Within r2SCAN+rVV10, amorphous Hf0.4Y0.28Ta0.27La0.05O1.97 (remark: a learned potential made the glass; this method failed its lab check; its conductivities tend to be low) is found to have an AF thermal conductivity at 100 K of 0.413 W/(m·K), an AF thermal conductivity at 150 K of 0.564 W/(m·K), an AF thermal conductivity at 200 K of 0.676 W/(m·K), an AF thermal conductivity at 250 K of 0.755 W/(m·K), an AF thermal conductivity at 400 K of 0.883 W/(m·K) and an AF thermal conductivity at 500 K of 0.922 W/(m·K). amorphous silicon aluminum oxynitride (Al/(Si+Al) = 0.05, N/(N+O) = 0.95) was studied in r2SCAN+rVV10 (remark: a learned potential made the glass; this method failed its lab check; its conductivities tend to be low), where its AF thermal conductivity at 600 K equals 1.88 W/(m·K). Within r2SCAN+rVV10, amorphous In66Zn16Ga11Sn7 oxide (remark: a learned potential made the glass; this method failed its lab check; its conductivities tend to be low) is found to have an AF thermal conductivity at 600 K of 0.893 W/(m·K). Within r2SCAN+rVV10, amorphous Ge0.1As0.13Te0.77 (remark: a learned potential made the glass; this method failed its lab check; its conductivities tend to be low) is found to have an AF thermal conductivity at 100 K of 0.120 W/(m·K), an AF thermal conductivity at 150 K of 0.124 W/(m·K), an AF thermal conductivity at 200 K of 0.125 W/(m·K), an AF thermal conductivity at 250 K of 0.126 W/(m·K), an AF thermal conductivity at 400 K of 0.127 W/(m·K) and an AF thermal conductivity at 500 K of 0.127 W/(m·K). amorphous Ge0.22Te0.55Se0.23 was studied in r2SCAN+rVV10 (remark: a learned potential made the glass; this method failed its lab check; its conductivities tend to be low), where its AF thermal conductivity at 600 K equals 0.125 W/(m·K). Within r2SCAN+rVV10, amorphous Ge0.21Sb0.39Se0.4 (remark: a learned potential made the glass; this method failed its lab check; its conductivities tend to be low) is found to have an AF thermal conductivity at 600 K of 0.162 W/(m·K). amorphous silicon aluminum oxynitride (Al/(Si+Al) = 0.25, N/(N+O) = 0.49) was studied in r2SCAN+rVV10 (remark: a learned potential made the glass; this method failed its lab check; its conductivities tend to be low), where its AF thermal conductivity at 100 K equals 0.467 W/(m·K), its AF thermal conductivity at 150 K equals 0.730 W/(m·K), its AF thermal conductivity at 200 K equals 0.930 W/(m·K), its AF thermal conductivity at 250 K equals 1.08 W/(m·K), its AF thermal conductivity at 400 K equals 1.35 W/(m·K) and its AF thermal conductivity at 500 K equals 1.44 W/(m·K). Within r2SCAN+rVV10, amorphous Si-N-H (16 at.% N and 5 at.% H, balance Si, 2.418 g/cc) (remark: a learned potential made the glass; this method failed its lab check; its conductivities tend to be low) is found to have an AF thermal conductivity at 100 K of 0.429 W/(m·K), an AF thermal conductivity at 150 K of 0.578 W/(m·K), an AF thermal conductivity at 200 K of 0.665 W/(m·K), an AF thermal conductivity at 250 K of 0.718 W/(m·K), an AF thermal conductivity at 400 K of 0.789 W/(m·K) and an AF thermal conductivity at 500 K of 0.808 W/(m·K). Within r2SCAN+rVV10, amorphous Sb25Ge10Se55Te10 (remark: a learned potential made the glass; this method failed its lab check; its conductivities tend to be low) is found to have an AF thermal conductivity at 100 K of 0.134 W/(m·K), an AF thermal conductivity at 150 K of 0.141 W/(m·K), an AF thermal conductivity at 200 K of 0.145 W/(m·K), an AF thermal conductivity at 250 K of 0.146 W/(m·K), an AF thermal conductivity at 400 K of 0.148 W/(m·K) and an AF thermal conductivity at 500 K of 0.148 W/(m·K). amorphous Hf0.77Ta0.17Al0.06O2.06 was studied in r2SCAN+rVV10 (remark: a learned potential made the glass; this method failed its lab check; its conductivities tend to be low), where its AF thermal conductivity at 100 K equals 0.396 W/(m·K), its AF thermal conductivity at 150 K equals 0.549 W/(m·K), its AF thermal conductivity at 200 K equals 0.669 W/(m·K), its AF thermal conductivity at 250 K equals 0.759 W/(m·K), its AF thermal conductivity at 400 K equals 0.908 W/(m·K) and its AF thermal conductivity at 500 K equals 0.956 W/(m·K). amorphous Al0.55Hf0.18La0.16Ti0.11O1.645 was studied in r2SCAN+rVV10 (remark: a learned potential made the glass; this method failed its lab check; its conductivities tend to be low), where its AF thermal conductivity at 600 K equals 1.14 W/(m·K). Within r2SCAN+rVV10, amorphous Ge0.2Te0.32Se0.48 (remark: a learned potential made the glass; this method failed its lab check; its conductivities tend to be low) is found to have an AF thermal conductivity at 600 K of 0.128 W/(m·K).